Calculations on wolframite InTaO4 (P2/c) with BLYP yield a volume of the unit cell (Z = 2) of 154.1 Å³.
Calculations on SnAl2ZnO5 (C2/m) with r²SCAN+rVV10 yield a volume of the conventional unit cell of 1630 Å³, a number of formula units Z of 16 and a volume per atom of 11.32 Å³.
Calculations on AlSbO4 (P2/c) with HSE06 yield a unit cell volume of 119.3 Å³ and a number of atoms in the cell of 12.
Calculations on In4GaN2As3 (R3m) with PBE yield a conventional cell volume (hexagonal axes) of 701.5 Å³ and a number of atoms in the cell of 30.
With LDA, we obtain for C (Ia-3) a volume of the unit cell (16 atoms) of 86.52 Å³.
With PBEsol, we obtain for CrFrS2 (R-3m) a unit cell volume (hexagonal axes, Z = 3) of 272.4 Å³ and a volume per atom of 22.70 Å³.
With r²SCAN+rVV10, we obtain for In5Hg4Se (R-3m) a unit-cell volume (hexagonal axes) of 761.4 Å³ and a number of atoms in the cell of 30.
With PW91, we obtain for SnNi2Au (P-6m2) a volume of the unit cell (Z = 1) of 67.62 Å³.
Calculations on GaInN2 (P-4m2) with PET-OMat-S (machine-learned potential) yield a volume of the conventional unit cell (4 atoms) of 55.25 Å³.
With r2SCAN, we obtain for CoLuSi (Pnma) a unit cell volume of 188.4 Å³ and a number of formula units Z of 4.
With r2SCAN, we obtain for Al2Au4Zr3 (C2/m) a unit cell volume (18 atoms) of 328.7 Å³.
Calculations on ZnPb3S2Se2 (R3m) with LDA yield a conventional cell volume (hexagonal axes, Z = 3) of 573.0 Å³ and a volume per atom of 23.87 Å³.
Calculations on Mg3WO6 (R-3) with r2SCAN yield a unit cell volume (hexagonal axes, 60 atoms) of 653.4 Å³ and a volume per atom of 10.89 Å³.
With PBE, we obtain for PtCu3 (Pm-3m) a volume of the conventional unit cell of 51.88 Å³ and a number of formula units Z of 1.
With PBEsol, we obtain for alpha-BiF3 a cell volume (Z = 4) of 184.4 Å³ and a volume per atom of 11.53 Å³.
Calculations on Ru2HfSi2 (I4/mmm) with r2SCAN yield a conventional cell volume of 153.2 Å³ and a number of formula units Z of 2.
With LDA, we obtain for Hf2O (P4_2/mnm) a cell volume V (6 atoms) of 87.98 Å³.
Calculations on ReRbCl6 (R-3) with PBEsol yield a unit cell volume (hexagonal axes) of 629.3 Å³, a number of formula units Z of 3 and a volume per atom of 26.22 Å³.
Calculations on NbTa2Ti13N16 (P4/mmm) with r2SCAN yield a cell volume of 622.7 Å³ and a number of formula units Z of 2.
Calculations on 4Hc-TaSe2 (P63mc) with rev-vdW-DF2 yield a unit cell volume of 263.0 Å³ and a number of atoms in the cell of 12.
With revPBE+D3, we obtain for Yb3K6P5S20 (C2/c) (remark: it relaxed far from the starting structure) a unit cell volume of 7309 Å³ and a number of formula units Z of 8.
With r²SCAN+U, we obtain for CoNa3F6 (P2_1/c) a unit cell volume (Z = 2) of 243.0 Å³.
With r2SCAN, we obtain for RhAgF6 (P-1) a unit cell volume of 107.7 Å³ and a number of formula units Z of 1.
With HSE06, we obtain for Zr15HgPb16O48 (R3) a cell volume V (hexagonal axes) of 3475 Å³ and a number of atoms in the cell of 240.